Simulation summary

Within r2SCAN+rVV10, monoclinic ZnC4N2S4O8F12 (P2_1/c) is found to have a stiffness matrix element C11 of 34.2 GPa, a stiffness matrix element C12 of 9.0 GPa, a stiffness matrix element C13 of 4.9 GPa, a stiffness matrix element C22 of 39.8 GPa, a stiffness matrix element C23 of 4.8 GPa and a stiffness matrix element C33 of 31.8 GPa. tetragonal MnBa2Se2F2 (P-4m2) was studied in DFT-r2SCAN, where its stiffness matrix element C11 equals 94.7 GPa, its stiffness matrix element C12 equals 25.0 GPa, its stiffness matrix element C13 equals 39.0 GPa, its stiffness matrix element C33 equals 60.5 GPa, its stiffness matrix element C44 equals 33.4 GPa and its stiffness matrix element C66 equals 21.1 GPa. Within DFT-r2SCAN, orthorhombic VK2O2F3 (Pnma) is found to have a stiffness matrix element C44 of 19.9 GPa, a stiffness matrix element C55 of 25.7 GPa and a stiffness matrix element C66 of 15.9 GPa. monoclinic AlCuTe2 (Pm) was studied in r2SCAN+rVV10, where its stiffness matrix element C44 equals 4.7 GPa, its stiffness matrix element C55 equals 12.3 GPa, its stiffness matrix element C66 equals 0.8 GPa, its stiffness matrix element C15 equals 4.0 GPa, its stiffness matrix element C25 equals -0.4 GPa and its stiffness matrix element C35 equals -0.5 GPa. Sn2P2S6 (Pc) was studied in DFT-r2SCAN, where its stiffness matrix element C11 equals 45.5 GPa, its stiffness matrix element C12 equals 7.4 GPa, its stiffness matrix element C13 equals 8.9 GPa, its stiffness matrix element C22 equals 23.9 GPa, its stiffness matrix element C23 equals 11.0 GPa and its stiffness matrix element C33 equals 19.7 GPa. monoclinic CuY2S4 (P2_1/c) was studied in DFT-r2SCAN, where its stiffness matrix element C11 equals 124 GPa, its stiffness matrix element C12 equals 56.9 GPa, its stiffness matrix element C13 equals 55.4 GPa, its stiffness matrix element C22 equals 153 GPa, its stiffness matrix element C23 equals 37.5 GPa and its stiffness matrix element C33 equals 83.1 GPa. Within DFT-r2SCAN, AgBi2VO6 (R3) (remark: elastically unstable) is found to have a stiffness matrix element C11 of 142 GPa, a stiffness matrix element C12 of 144 GPa, a stiffness matrix element C13 of 28.4 GPa, a stiffness matrix element C33 of 49.3 GPa, a stiffness matrix element C44 of 23.6 GPa and a stiffness matrix element C14 of 2.7 GPa. orthorhombic SnIn2Pd2RhLa3 (Amm2) was studied in DFT-r2SCAN, where its stiffness matrix element C11 equals 121 GPa, its stiffness matrix element C12 equals 75.5 GPa, its stiffness matrix element C13 equals 72.9 GPa, its stiffness matrix element C22 equals 113 GPa, its stiffness matrix element C23 equals 61.4 GPa and its stiffness matrix element C33 equals 112 GPa. orthorhombic Cu5Pd5Sr2 (Pmmm) was studied in DFT-r2SCAN, where its stiffness matrix element C11 equals 207 GPa, its stiffness matrix element C12 equals 79.2 GPa, its stiffness matrix element C13 equals 79.6 GPa, its stiffness matrix element C22 equals 171 GPa, its stiffness matrix element C23 equals 72.9 GPa and its stiffness matrix element C33 equals 167 GPa. Within DFT-r2SCAN, tetragonal Nb21S8 (I4/m) is found to have a stiffness matrix element C11 of 292 GPa, a stiffness matrix element C12 of 155 GPa, a stiffness matrix element C13 of 130 GPa, a stiffness matrix element C33 of 317 GPa, a stiffness matrix element C44 of 89.1 GPa and a stiffness matrix element C66 of 75.3 GPa. orthorhombic Rh2Ti (Pnma) was studied in DFT-r2SCAN, where its stiffness matrix element C11 equals 363 GPa, its stiffness matrix element C12 equals 172 GPa, its stiffness matrix element C13 equals 157 GPa, its stiffness matrix element C22 equals 336 GPa, its stiffness matrix element C23 equals 185 GPa and its stiffness matrix element C33 equals 347 GPa. YFe2GeSi (I4mm) was studied in DFT-r2SCAN, where its stiffness matrix element C11 equals 184 GPa, its stiffness matrix element C12 equals 99.0 GPa, its stiffness matrix element C13 equals 74.5 GPa, its stiffness matrix element C33 equals 220 GPa, its stiffness matrix element C44 equals 69.1 GPa and its stiffness matrix element C66 equals 92.2 GPa. La6O5N (C2/m) was studied in DFT-r2SCAN, where its stiffness matrix element C44 equals 78.6 GPa, its stiffness matrix element C55 equals 78.5 GPa, its stiffness matrix element C66 equals 65.6 GPa, its stiffness matrix element C15 equals -17.7 GPa, its stiffness matrix element C25 equals 17.6 GPa and its stiffness matrix element C35 equals 0.3 GPa. Within r2SCAN+rVV10, triclinic ZrIn3F7 (P1) is found to have a stiffness matrix element C11 of 34.0 GPa, a stiffness matrix element C12 of 17.4 GPa, a stiffness matrix element C13 of 13.4 GPa, a stiffness matrix element C22 of 34.7 GPa, a stiffness matrix element C23 of 16.8 GPa and a stiffness matrix element C33 of 34.4 GPa. Within r2SCAN+U, monoclinic CoNa4TeO6 (P2/c) is found to have a stiffness matrix element C44 of 53.3 GPa, a stiffness matrix element C55 of 53.6 GPa, a stiffness matrix element C66 of 37.5 GPa, a stiffness matrix element C15 of 11.1 GPa, a stiffness matrix element C25 of -13.7 GPa and a stiffness matrix element C35 of -6.3 GPa. Within r2SCAN+rVV10, tetragonal Cs2GeCl5F (I4mm) is found to have a stiffness matrix element C11 of 25.5 GPa, a stiffness matrix element C12 of 6.5 GPa, a stiffness matrix element C13 of 11.8 GPa, a stiffness matrix element C33 of 25.7 GPa, a stiffness matrix element C44 of 10.6 GPa and a stiffness matrix element C66 of 5.7 GPa.